GGA-PBEsol gives SnB2VO6 [R-3] a cell volume V (hexagonal axes, 30 atoms) of 321.5 Å³ and a volume per atom of 10.72 Å³.
r2SCAN meta-GGA gives Sc3Se2S2 [C2/m] a cell volume V (Z = 2) of 298.1 Å³.
MACE-MPA-0 (machine-learned potential) gives CsCl-type CsI a cell volume V (Z = 1) of 102.3 Å³.
r2SCAN meta-GGA predicts that intermetallic Ag2MgPb [P63/mmc, no. 194] has a cell volume V of 179.3 Å³ and a number of formula units Z of 2.
r2SCAN meta-GGA gives intermetallic SrAuZn [Imma, no. 74] a cell volume V of 267.9 Å³ and a number of formula units Z of 4.
r2SCAN meta-GGA gives Cs15Bi(PO4)4Se4 [P1, no. 1] a cell volume V of 1122 Å³, a number of atoms in the cell of 40 and a volume per atom of 28.05 Å³.
optB86b-vdW predicts that Y4PtSe3 (yttrium platinum selenide) [I4/mmm, no. 139] has a cell volume V (16 atoms) of 380.6 Å³.
HSE06+D3(BJ) gives InAl2Te3 (indium aluminum telluride) [C2/m, no. 12] a cell volume V (Z = 4) of 735.6 Å³ and a volume per atom of 30.65 Å³.
GGA-PBEsol predicts that Cu3NbSe3S [R3m, no. 160] has a cell volume V (hexagonal axes, 24 atoms) of 513.3 Å³ and a volume per atom of 21.39 Å³.
PET-OMat-S (machine-learned potential) predicts that TaNbC (tantalum niobium carbide) [P2/m, no. 10] has a cell volume V (Z = 4) of 169.5 Å³ and a volume per atom of 14.13 Å³.
AM05 predicts that Ga2Al4P3Bi3 [P-4m2, no. 115] has a cell volume V (Z = 1) of 308.6 Å³.
r2SCAN+rVV10 predicts that BaMgS2 (barium magnesium sulfide) [Cmcm, no. 63] has a cell volume V (16 atoms) of 416.2 Å³.
GGA-PBEsol gives Tm3PbGe (thulium lead germanide) [Pm-3m, no. 221] a cell volume V (5 atoms) of 155.9 Å³.
GGA-PBEsol gives CsRbBr2F2 [Cmcm, no. 63] a cell volume V (24 atoms) of 677.5 Å³ and a volume per atom of 28.23 Å³.
r2SCAN meta-GGA predicts that Re3BeAlSi4 [I4mm] has a cell volume V (Z = 2) of 228.4 Å³.
GGA-PBEsol gives MgCd2Hg2O5 [P1] a cell volume V of 156.5 Å³ and a number of formula units Z of 1.
r2SCAN meta-GGA predicts that intermetallic HoTl [Pm-3m, no. 221] has a cell volume V of 52.72 Å³ and a number of formula units Z of 1.
r2SCAN+rVV10 predicts that Ge2P2Te5 [P-3m1, no. 164] has a cell volume V (9 atoms) of 235.5 Å³.
r2SCAN meta-GGA gives Li2Ba2ZrS5 (lithium barium zirconium sulfide) [C2/m, no. 12] a cell volume V of 469.7 Å³ and a number of formula units Z of 2.
GGA-PBEsol predicts that epsilon1-Cu3Ge [Pmmn] has a cell volume V (8 atoms) of 98.00 Å³.
PET-OMat-S (machine-learned potential) predicts that B20 CoGe has a cell volume V of 99.93 Å³ and a number of atoms in the cell of 8.
PET-OMat (a learned potential that was trained on PBE), at its own relaxed structure and not DFT's gives beta-Ba2TiO4 a cell volume V (28 atoms) of 517.2 Å³ and a volume per atom of 18.47 Å³.
GGA-PBEsol predicts that CaMgSi (calcium magnesium silicide) [Pnma, no. 62] has a cell volume V (12 atoms) of 267.6 Å³.
MACE-MPA-0 (machine-learned potential) gives Cs3RbNa2As2 (cesium rubidium sodium arsenide) [P3m1, no. 156] a cell volume V of 341.1 Å³ and a number of formula units Z of 1.
GGA-PBEsol predicts that MgGeAs2 [P3m1, no. 156] has a cell volume V of 100.6 Å³, a number of atoms in the cell of 4 and a volume per atom of 25.16 Å³.
GGA-PBEsol predicts that Tl2SeBr6 [I4/m, no. 87] has a cell volume V (18 atoms) of 537.0 Å³.
r2SCAN meta-GGA gives Rb2LiInCl6 (rubidium lithium indium chloride) [R-3m, no. 166] a cell volume V (hexagonal axes, 60 atoms) of 1598 Å³.
r2SCAN meta-GGA gives KInW2O8 (potassium indium tungsten oxide) [P-3m1, no. 164] a cell volume V of 213.6 Å³, a number of formula units Z of 1 and a volume per atom of 17.80 Å³.
rSCAN gives Ta3TiSi4 (tantalum titanium silicide) [Pm-3m, no. 221] a cell volume V (Z = 1) of 134.0 Å³ and a volume per atom of 16.75 Å³.
DFT-LDA predicts that ordered Ga0.5Al0.5S [P-6m2, no. 187] has a cell volume V (8 atoms) of 165.7 Å³ and a volume per atom of 20.72 Å³.
MACE-MPA-0 (machine-learned potential) predicts that TaNb2N3 [Amm2] has a cell volume V of 260.5 Å³ and a number of atoms in the cell of 24.
DFT-LDA predicts that Cd3SeTe2 [C2/m, no. 12] has a cell volume V (Z = 4) of 601.2 Å³ and a volume per atom of 25.05 Å³.